Computed values

When Rb7O2Cl3 [I4/mmm] is calculated with r2SCAN+rVV10 shifted to the HSE06 gap, the refractive index at 589 nm (across c) is 1.59 and the refractive index at 589 nm (along c) is 1.75.
When Ba2HTeO6 [P1] is calculated with r2SCAN shifted to the HSE06 gap, the refractive index at 589 nm (at 30° from b) is 1.82, the refractive index at 589 nm (at 45° from c) is 1.83 and the refractive index at 589 nm (at 5° from a) is 2.14.